| crystal | symmetry | method | energy of formation [eV per atom] |
|---|---|---|---|
| CdZn3Se4 | P-43m | PBEsol | -0.6 |
| CaLaIn | No. 156 | r²SCAN | -0.5 |